Computed values

Compound; Space group; System; Theory; Remark; Result; measured
tetragonal NaAgAl2S4; I-42m; -; DFT (r2SCAN); -; "main component V_zz of the EFG tensor at Na -1.33 ×10²¹ V/m²; EFG asymmetry parameter η at the Na site 0.00; magnitude of e²qQ/h at the Na site 3.34 MHz; max. NQR freq. (Na) 1.67 MHz; main component V_zz of the EFG tensor at Ag -8.03 ×10²¹ V/m²; EFG asymmetry parameter η at the Ag site 0.00"; -
tetragonal Tl6SI4; P4/mnc; -; hybrid DFT (HSE06); -; E_f -0.65 eV/atom; formation enthalpy -595.1 kJ/mol (298 K, EMF)
rhombohedral K4La3ScS8; R-3m; -; r2SCAN+rVV10; -; "number of 3p electrons per potassium atom in filled states 6.0; band center ε_3p − E_VBM of occupied K states -12.55 eV; number of 5d electrons per lanthanum atom in filled states 1.8; number of 4f electrons per lanthanum atom in filled states 0.2; band center ε_4f − E_VBM of occupied La states -0.68 eV; number of 3d electrons per scandium atom in filled states 1.5"; -
trigonal CsPtO6I; P312; -; DFT (PBEsol); -; E_f -0.82 eV/atom; -
orthorhombic carbon disulfide; Pbcn; pressurized to 6 GPa; r2SCAN+D3(BJ); doubtful; conduction-band effective mass 0.77 m₀; -
tetragonal ZrTiSi; P4/nmm; -; PBEsol+DMFT; -; "largest long-lived d-shell local moment in the paramagnetic state 0.281 μB; largest unscreened (instantaneous) d-shell local moment 1.656 μB; effective mass enhancement 1.241"; -
monoclinic Pd2AsTe; P21/c; -; DFT (r2SCAN); -; "main component V_zz of the EFG tensor at As 6.38 ×10²¹ V/m²; EFG asymmetry parameter η at the As site 0.50; magnitude of e²qQ/h at the As site 48.0 MHz; max. NQR freq. (As) 25.0 MHz; main component V_zz of the EFG tensor at Te 13.8 ×10²¹ V/m²; EFG asymmetry parameter η at the Te site 0.22"; -
hexagonal ordered NiIn0.5Al0.5; P63/mmc; -; DFT (r2SCAN); -; E_f -0.36 eV/atom; -
orthorhombic YbPtGe2; Immm; -; DFT (r2SCAN); -; "average Bader charge of Yb 1.48 e; average Bader charge of Pt -1.30 e; average Bader charge of Ge -0.09 e"; -
tetragonal Ni5InP; P4/mmm; -; PBEsol+DMFT; -; "largest long-lived d-shell local moment in the paramagnetic state 0.047 μB; largest unscreened (instantaneous) d-shell local moment 0.985 μB"; -
triclinic CsCuInP6O18; P-1; -; r2SCAN+U; -; mean combined spin moment of each Cu atom and the polarization it induces 1 μB; -
orthorhombic RbAg2I3; Cmcm; -; hybrid DFT (HSE06); -; "theoretical minimum direct energy gap 3.19 eV; theoretical electronic band gap E_g with SOC included 2.95 eV"; -
HfSnF6; C2/m; -; hybrid DFT (HSE06); -; "theoretical minimum direct energy gap 5.79 eV; theoretical electronic band gap E_g with SOC included 5.67 eV; theoretical direct gap E_g,dir with spin-orbit coupling included 5.68 eV"; -
Mg3NiGa3Ge2; P-62m; -; DFT (r2SCAN); -; "absorptive part of the interband relative permittivity at 0.5 eV 10; absorptive part of the interband relative permittivity at 0.75 eV 24; absorptive part of the interband relative permittivity at 1 eV 25; absorptive part of the interband relative permittivity at 1.25 eV 33; absorptive part of the interband relative permittivity at 1.5 eV 33; absorptive part of the interband relative permittivity at 2 eV 39"; -
NiAs-type BaO; P63/mmc; -; B3LYP; -; softest optical mode frequency at q = 0 (negative if unstable) 73.30 cm-1; -
orthorhombic ordered Cd0.25Zn0.75Se0.5Te0.5; Pmm2; -; TASK; -; theoretical min. direct gap 2.154 eV; -
TlVCl2F; P4/mmm; -; r2SCAN+U; -; magnitude of m_s(V) with SOC 2.21 μB; -
tetragonal NiIrSbO6; P42nm; -; r2SCAN+U and HSE06; -; ε_s 14.9; -
C26H20B2F8N8Pd; P-1; -; r2SCAN+rVV10; -; "effective hole mass 13° away from the [01−1] direction 1.0 m₀; effective hole mass 10° away from the [111] direction 3.7 m₀; m_h at 29° to the (100) plane normal 17 m₀"; -
(21-30)-oriented hexagonal cesium magnesium iodide surface; P63/mmc; -; r2SCAN+rVV10; perhaps lowered by a distortion; γ_surf 0.19 J/m^2; -
trigonal AgPaV2O8; P-3m1; -; hybrid DFT (HSE06); -; "theoretical minimum direct energy gap 4.08 eV; theoretical electronic band gap E_g with SOC included 3.93 eV; theoretical direct gap E_g,dir with spin-orbit coupling included 3.95 eV"; -
orthorhombic ordered FeAs0.5P0.5; Pmc21; -; DFT (r2SCAN); -; "single-crystal elastic constant C44 119 GPa; single-crystal elastic constant C55 134 GPa; single-crystal elastic constant C66 123 GPa"; -
orthorhombic Ca3Au2Bi3; Cmcm; -; r2SCAN+rVV10; -; V/N 27.4 Å3/atom; -
monoclinic Na3Ce2Cl8; C2/m; -; hybrid DFT (HSE06); -; theoretical band gap 0.40 eV; -
wurtzite-stannite copper zinc germanium sulfide; -; Sb substitutional on Ge (Sb_Ge), growth conditions most conducive to defect formation; r2SCAN with HSE06 band edges; -; defect formation energy at mid-gap 1.60 eV; -
Ca2Rh2Cu; Immm; -; DFT (r2SCAN); -; V/N 19.8 Å3/atom; -
RbPdHBr6; P-1; -; r2SCAN+rVV10; -; "energy above the ground-state hull 56 meV per atom; cohesive energy per atom 2.49 eV/atom; theoretical density 4.22 g/cm3"; -
monoclinic BiBeF5; C2/c; -; DFT (r2SCAN); -; "[101]-direction electron mass 0.30 m₀; m_e* along b 4.0 m₀; [10−1]-direction electron mass 9.6 m₀"; -
orthorhombic MnAsSe; Pmn21; -; DFT (r2SCAN); -; "free-carrier plasma frequency 2.50 eV; v_F,rms 3.91 ×10⁵ m/s; product of resistivity and mean free path 34.2 ×10⁻¹⁶ Ω m²; min. plasma freq. 2.10 eV; ħω_p (max) 2.75 eV; resistivity–mean free path product along the best axis 27.7 ×10⁻¹⁶ Ω m²"; -
orthorhombic Ag2CuPS4; Fmm2; -; DFT (LDA); doubtful: it includes the strain energy of another functional's geometry; relative energy vs. I-4 ordering 35.84 meV per atom; -
hexagonal Ti5GeSb3; P63/mcm; -; DFT (r2SCAN); -; "free-carrier plasma frequency 2.33 eV; v_F,rms 2.48 ×10⁵ m/s; product of resistivity and mean free path 24.8 ×10⁻¹⁶ Ω m²; min. plasma freq. 2.13 eV; ħω_p (max) 2.70 eV; resistivity–mean free path product along the best axis 18.9 ×10⁻¹⁶ Ω m²"; -
monoclinic Li2CoCrS4; C2/m; -; r2SCAN shifted to the HSE06 gap; -; "long-wavelength index of refraction 2.93; electronic part of the relative permittivity (ε_el) 8.57; real refractive index (589 nm) 3.67; birefringence Δn at long wavelengths 0.338; birefringence at 589 nm 0.691; energy at which direct absorption first reaches 1 per micrometre 2.09 eV"; -